{"compound": "Sn₃NiCo", "space_group": "Pnnm", "method": "DFT-r2SCAN", "cell volume (20 atoms) [Å³]": 369.6}
{"compound": "cubic SnTiO3", "space_group": "Pm-3m", "method": "DFT-PBEsol", "unit cell volume [Å³]": 59.49, "number of formula units Z": 1, "volume per atom [Å³]": 11.90}
{"compound": "Ni₂PtCoSi₄", "space_group": "Pm", "method": "DFT (LDA)", "volume of the unit cell (Z = 1) [Å³]": 98.48}
{"compound": "BeLiNaGeSe₄", "space_group": "I4̄", "method": "MACE-MPA-0+D3(BJ) (machine-learned potential)", "cell volume (16 atoms) [Å³]": 353.0, "volume per atom [Å³]": 22.06}